Computed values

CaCu<sub>2</sub>O<sub>4</sub> (I4<sub>1</sub>/a, tetragonal), temperature: 300, grain: 50, mass of: Ca, mass: 200.0 | Boltzmann equation in r2SCAN+U, with Ca's mass set to 200 | mean lattice thermal conductivity in grains of 50 nm at 300 K by the Boltzmann equation in r2SCAN+U, with one element's mass changed 4.01 W/(m K)
GaMg<sub>2</sub>P<sub>2</sub>Ru<sub>5</sub> (P4/mbm, tetragonal) | r²SCAN | plasma frequency 3.88 eV | rms Fermi velocity 3.96 ×10⁵ m/s | resistivity times mean free path 14.7 ×10⁻¹⁶ Ω m² | lowest plasma frequency 3.11 eV | highest plasma frequency 5.08 eV | resistivity times mean free path along best axis 8.51 ×10⁻¹⁶ Ω m²
P<sub>2</sub>PtRb<sub>3</sub> (C2/c, monoclinic) | HSE06 | computed band gap 0.0 eV
α-boron, ε_[11-20] = -1.5%, uniaxial | r²SCAN | lattice constant a 4.894 Å | lattice constant c 12.53 Å | density 2.510 g/cm³ | mean distance to the nearest neighbour 1.715 Å | shortest distance from B to its first shell of neighbours 1.665 Å | longest distance from B to its first shell of neighbours 2.015 Å [measured: unstrained B (α-rhombohedral, R-3m): a = 4.908, c = 12.567 Å (hexagonal axes); unstrained B (β, R-3m): density = 2.34 g/cm³ (single crystal, 293 K)]
LiRhS4 (P21/c), at 600 K | r²SCAN | lattice thermal conductivity within one 100 nm grain (a) 4.9 W/(m K) | lattice thermal conductivity within one 100 nm grain (b) 5.1 W/(m K) | lattice thermal conductivity within one 100 nm grain (c) 5.3 W/(m K)
sodium orthotitanate (P-1, triclinic) | r²SCAN | elastic constant (C45) 2.4 GPa | elastic constant (C46) -0.8 GPa | elastic constant (C56) 0.4 GPa
FeMg<sub>3</sub>O<sub>4</sub> (Fmmm, orthorhombic) | r2SCAN+U | largest spin moment within a sphere 3.43 μB
Am<sub>2</sub>NpO<sub>6</sub> (P-3m1, trigonal) | r²SCAN | magnetisation 1.29 T | spin polarisation at Fermi level 100 %
CoGa<sub>3</sub>Zr<sub>2</sub> (P6<sub>3</sub>/mmc, hexagonal) | r²SCAN | electrons per atom (filled shells, Ga 4p) 2.4 | band centre from the Fermi level (filled shells, Ga 4p) -3.52 eV
AgCa<sub>2</sub>IrN (P4/mmm, tetragonal) | r²SCAN | lattice constant a 5.054 Å | lattice constant c 3.766 Å | density 6.806 g/cm³ | mean distance to the nearest neighbour 2.394 Å | mean distance from Ir to its 2 nearest neighbours 1.883 Å
Zn3TeO6 (R3) | r²SCAN | electronic permittivity 4.24 | ionic permittivity 11.4 | refractive index 2.06 | birefringence 0.033 | reflectance below the gap 0.120 | electronic polarisability 13.3 Å³ per formula unit
strontium germanate (R-3, rhombohedral) | r2SCAN shifted to the HSE06 gap | refractive index at long wavelengths 1.85 | electronic permittivity 3.41 | refractive index at 589 nm 1.87 | birefringence at long wavelengths 0.021 | birefringence at 589 nm 0.023 | Abbe number 50